Computed values

When MnPdNi10 (C2/m) is calculated with r2SCAN (remark: another spin order may be lower), the magnetic moment is 11.44 μB per formula unit.

When Ag2ZnGeS4 (P-42m) is calculated with r2SCAN, the magnetic moment is 0.00 μB per formula unit.

When RbBa2OsO6 (P21/c) is calculated with r2SCAN, the magnetic moment is 1.0 μB per formula unit.

We ran HSE06+D3(BJ) on CeC3O6H3 (R3m) and found that its magnetic moment is 1.00 μB per formula unit.